| compound | method | phonon thermal conductivity along a at 300 K from the BTE with HSE06 force constants [W m⁻¹ K⁻¹] | b-axis lattice thermal conductivity at 300 K (HSE06, phonon BTE) [W m⁻¹ K⁻¹] | κ_L along c at 300 K (HSE06, phonon BTE) [W m⁻¹ K⁻¹] | mean free path above which phonons carry half of the heat at 300 K (Boltzmann transport, HSE06) [nm] | orientation-averaged phonon thermal conductivity at 300 K excluding phonon-isotope scattering (BTE with the HSE06 hybrid functional) [W m⁻¹ K⁻¹] | 4ph share of the total scattering rate of heat-carrying phonons at 300 K (HSE06 phonon BTE) [%] |
|---|---|---|---|---|---|---|---|
| α-strontium metasilicate | HSE06 hybrid DFT | 2.15 | 2.07 | 2.70 | 25.8 | 2.37 | 9.1 |